DFT results

We ran SevenNet-0 (machine-learned potential) on cubic MnAl in Pm-3m and found that its volume is 12.8 Å³/atom.

We ran r²SCAN on Sc3GeTe2 in C2/c and found that its volume is 24.0 Å³/atom.

When tetragonal Co4Al3Si in P4/mmm is calculated with PBEsol, the volume is 11.0 Å³/atom.

We ran PET-OMat-S (machine-learned potential) on rhombohedral RuCo3GeSi3 in R3 (-1% isotropic strain within the (0001) plane) and found that its volume is 11.7 Å³/atom.